Mg2Ga2(CN2)5 in #12 by r2SCANh => static dielectric constant 12.6
CdHg3Te4 in #160, at a pressure of 2 GPa by PET-MAD-S 1.6 (machine-learned potential) => lowest optical phonon at the zone centre (negative if imaginary) 14.48 cm⁻¹
In0.625Al0.25Ga0.125As/In0.1875Al0.75Ga0.0625As0.8125Sb0.1875 heterojunction, (001) orientation, at the in-plane lattice constant of InP by HSE06+SOC => electron barrier from the first layer into the second 0.678 eV, hole barrier from the first layer into the second 0.0632 eV, calculated first layer's gap 0.924 eV, calculated second layer's gap 1.67 eV
CuPCl in #166 by r2SCAN+rVV10 shifted to the HSE06 gap => calculated onset above band gap 0.67 eV, onset of direct absorption at 10 per μm 1.59 eV, direct absorption at 589 nm 13 per μm, efficiency of an ideal solar cell 0.5 μm thick by direct absorption 13.6 %
Li4US5 in #87 by r2SCAN => hole mass (in the ab plane) 1.7 m_e, hole mass (along c) 1.8 m_e
La2SbTe in Fd-3m by PBEsol => density 6.597 g/cm³, mean distance to the nearest neighbour 3.199 Å, lattice constant a 12.85 Å, mean distance from the La site to its 6 nearest neighbours 3.213 Å
CdTe, Ni_i diffusion, +1 charge state, unpaired electrons: 1 by r2SCAN (remark: The search reached its limit of time before it had tried every likely hop, so a lower path is likelier than usual) => migration barrier (in all three dimensions) 0.33 eV
cyanochroite (K2Cu(SO4)2·6H2O) by r2SCAN => elastic constant (C46) -0.5 GPa
La4Mo2O11 in P42/n by r2SCAN+U => magnetic moment 0.00 μB/atom
MoHS in P21/m by r2SCAN+rVV10 => unscreened plasma energy of free electrons 3.05 eV, least unscreened plasma energy over polarisations 0.93 eV, lowest plasmon 21.84 eV, interband onset 0.48 eV, sunlight absorbed by an opaque piece 65 %, daylight through a 10 nm film 51 %
Cu4In3AlSe8 in #1, (001) face, outermost layer Se, subsurface In and Se, from the bulk band edges by HSE06 => surface electron affinity 4.70 eV
Mn2Zr2CSi2 in #139 by PBEsol (remark: without LO-TO splitting) => highest zone-center phonon 680 cm-1
SrCu8P4 in #87 by r2SCAN => field gradient Vzz (Sr) 2.07 ×10²¹ V/m², field gradient's asymmetry (Sr) 0.00, quadrupole coupling size (Sr) 15.3 MHz, highest NQR line (Sr) 2.55 MHz, field gradient Vzz (P) 1.34 ×10²¹ V/m², field gradient's asymmetry (P) 0.73
Ca2PtAl in R3m by r2SCAN+rVV10 => width of hyperbolic range 0.00 eV, mean interband ε2 from 800 to 2500 nm 22
Bi2Se3 in P21/m, -4.5% biaxial strain in the (100) plane, other dimensions held by r2SCANh+SOC => calculated smallest direct gap 0.912 eV, energy relative to the unstrained cell 31.95 meV/atom, mean in-plane stress, positive in tension -3.913 GPa [measured: unstrained Bi2Se3 (tetradymite, R-3m): band gap = 0.27 eV (298 K)]
CeCoIn5 in P4/mmm by r2SCAN+D4 => formation energy -0.33 eV/atom
Cs2NaErF6 in #225, holes by HSE06 (remark: The holes are so heavy that they may hop rather than move in bands, which the calculation assumes) => Seebeck coefficient at 600 K (doping 1e+18 per cm³) 946 μV/K, Seebeck coefficient at 600 K (doping 1e+19 per cm³) 747 μV/K, Seebeck coefficient at 600 K (doping 1e+20 per cm³) 549 μV/K, Seebeck coefficient at 600 K (doping 1e+21 per cm³) 350 μV/K
Ba3Hf2O7 in I4/mmm, (001) surface, ending in O over Ba by r2SCAN => surface energy 0.57 J/m2
Hf2TiNi2Pd2As4 in Pm, at 300 K by r2SCAN (remark: metallic, and in good metals electrons carry most of the heat; the lattice part leaves out scattering by electrons, so may be too high) => lattice thermal conductivity (a) 3.6 W/(m K), lattice thermal conductivity (b) 4.9 W/(m K), lattice thermal conductivity (c) 4.5 W/(m K)
Sr2LaSbO6 in #148 by r2SCAN => electron density of states mass 0.46 m_e, effective density of conduction states at 300 K 7.8e+18 per cm³, distance to the next conduction band 0.86 eV, hole mass 3.4 m_e, hole density of states mass 7.9 m_e, effective density of valence states at 300 K 5.5e+20 per cm³
TcCo5Ga2 in I4/mmm by r2SCAN => largest atomic moment 2.06 μB, magnetisation 1.02 T, size of the spin polarisation at Fermi level 2 %, lead of parallel spins over the best other order 36 meV per magnetic atom
cubic TiCoSb(110) on a cubic CdS(110) substrate by r2SCAN+rVV10 => work of separation 1.94 J/m², shortest distance across 2.25 Å, interface dipole -0.493 eV
Cr3Se4 in #164 by r2SCAN+rVV10 => volume 19.8 Å³/atom
Na2Am(CO3)(PO4) in #11 by r2SCAN => hole mass (along b) 2.0 m_e, hole mass (along a) 18 m_e
HgIn4As4Te in #160 by SevenNet-l3i5+D3(BJ) (machine-learned potential) => formation energy -0.14 eV/atom
Nb2Ni3Rh3 in #47 by r2SCAN => field gradient Vzz (Nb) 0.41 ×10²¹ V/m², field gradient's asymmetry (Nb) 0.48, quadrupole coupling size (Nb) 3.19 MHz, highest NQR line (Nb) 0.522 MHz
BaCuAl6 in P4/mmm by r2SCAN => plasma energy (a) 5.1 eV, plasma energy (c) 3.1 eV
BaInCrF6 in P3m1 by r2SCAN+U => bulk over shear modulus 2.38, longitudinal sound speed 3.82 km/s, transverse sound speed 1.98 km/s, mean sound speed 2.22 km/s, Debye temperature 268 K, minimum lattice thermal conductivity 0.72 W/(m K)
Cu2AsTe4 in #111 by r2SCAN+rVV10 => interband ε2 (0.5 eV) 48, interband ε2 (0.75 eV) 27, interband ε2 (1 eV) 19, interband ε2 (1.25 eV) 12, interband ε2 (1.5 eV) 7.9, interband ε2 (2 eV) 10
Co4N in #221, (111) biaxial strain, ε = -3% by SevenNet-0 (machine-learned potential) => energy relative to the unstrained cell 18.91 meV/atom, mean in-plane stress, positive in tension -10.18 GPa
NaCu(CO3)2 in #148 by r2SCAN => energy above hull 0.0 meV/atom, cohesive energy 5.09 eV/atom, density 3.39 g/cm³
B1 GaN by r2SCAN => mean on site force constant (Ga) 199 N/m, mean on site force constant (N) 192 N/m